First-principles data

Task: estimate the r2SCAN+rVV10 result for Ga5Sb3S3 (Pmm2).
Answer: volume of the unit cell (Z = 1) 290.3 Å³

Task: estimate the DFT (PBEsol) result for Ge2CO6 (C222).
Answer: volume of the unit cell (18 atoms) 235.4 Å³ and volume per atom 13.08 Å³